{"compound": "CoPtO4", "space_group": "P2_1/c, #14", "method": "r2SCAN+U", "energy above hull (E_hull) [meV per atom]": 42, "electronic density of states at the Fermi level N(EF) [per eV per atom]": 0.36, "Sommerfeld parameter γ from the bare DOS at EF [mJ/(mol K²)]": 5.10, "ρ [g/cm^3]": 9.01, "ΔEf with SOC [eV per atom]": -0.846}
{"compound": "YScAu6", "space_group": "Pmm2, #25", "method": "r²SCAN", "energy above hull (E_hull) [meV per atom]": 13, "atomization energy per atom [eV per atom]": 4.30, "electronic density of states at the Fermi level N(EF) [per eV per atom]": 0.37, "Sommerfeld parameter γ from the bare DOS at EF [mJ/(mol K²)]": 6.88, "ρ [g/cm^3]": 14.45, "ΔEf with SOC [eV per atom]": -0.720}
{"compound": "Ba2RhPdIn4", "space_group": "Amm2, #38", "method": "r²SCAN", "energy above hull (E_hull) [meV per atom]": 0.0, "atomization energy per atom [eV per atom]": 3.54, "electronic density of states at the Fermi level N(EF) [per eV per atom]": 0.45, "Sommerfeld parameter γ from the bare DOS at EF [mJ/(mol K²)]": 8.48, "ρ [g/cm^3]": 7.34}
{"compound": "Ce4AsP3", "space_group": "Pmmm", "method": "r2SCAN+rVV10", "energy above hull (E_hull) [meV per atom]": 4, "atomization energy per atom [eV per atom]": 5.61, "electronic density of states at the Fermi level N(EF) [per eV per atom]": 1.15, "Sommerfeld parameter γ from the bare DOS at EF [mJ/(mol K²)]": 21.68, "ρ [g/cm^3]": 5.78}